DFT results

According to r2SCAN+rVV10 with HSE06 band edges, P21/m PbTi3O7(100) on R-3m Bi2GeTe4(0001), fit 2 has a hole barrier from the film into the substrate of -0.591 eV and an electron barrier from the substrate into the film of 2.35 eV.
At the DFT-r2SCAN level, LiRhS$_{2}$ (P$\bar{3}$m1, No. 164) shows a frequency of the highest phonon mode of 404 1/cm, a highest long-wavelength LO phonon frequency ω$_{LO}$ of 397 1/cm, an average phonon wavenumber of 247 1/cm, a Debye temperature from the first moment of the phonon density of states of 475 K, a max. phononic bandgap width of 0 1/cm and a phonon zero-point energy E$_{ZP}$ of 46.0 meV per atom.
At the DFT-r2SCAN level, Ba2Au3Ga4Bi (P-4m2) shows a L* of 80, a CIELAB a* of 1, a b* value of 2 and a chroma (C*$_{ab}$) of 2.
At the DFT-r2SCAN level, MnV$_{3}$S$_{8}$ (P6$_{3}$mc, No. 186) shows an electronic DOS at the Fermi energy of 0.12 per eV per atom.